DFT results

Ti2NbRu in P4/mmm by DFT (r2SCAN) -> energy above the convex hull 37 meV atom⁻¹, cohesive energy (E_coh) 5.92 eV atom⁻¹, DOS at the Fermi level 0.82 per eV per atom, unenhanced Sommerfeld coefficient γ 7.76 mJ/(mol K²), mass density 7.54 g/cc
Ti4CuN2 in Cmcm by DFT (r2SCAN) -> energy above the convex hull 0.0 meV atom⁻¹, cohesive energy (E_coh) 5.85 eV atom⁻¹, DOS at the Fermi level 0.49 per eV per atom, unenhanced Sommerfeld coefficient γ 8.05 mJ/(mol K²), mass density 5.60 g/cc
YSbS in P4/nmm by DFT (r2SCAN) -> energy above the convex hull 47 meV atom⁻¹, cohesive energy (E_coh) 4.81 eV atom⁻¹, DOS at the Fermi level 0.07 per eV per atom, unenhanced Sommerfeld coefficient γ 0.51 mJ/(mol K²), mass density 5.62 g/cc, DFT+SOC formation energy -1.601 eV atom⁻¹
La3Rh2Au4 in C2/m by DFT (r2SCAN) -> energy above the convex hull 94 meV atom⁻¹, cohesive energy (E_coh) 4.78 eV atom⁻¹, DOS at the Fermi level 0.47 per eV per atom, unenhanced Sommerfeld coefficient γ 9.99 mJ/(mol K²), mass density 11.2 g/cc, DFT+SOC formation energy -0.745 eV atom⁻¹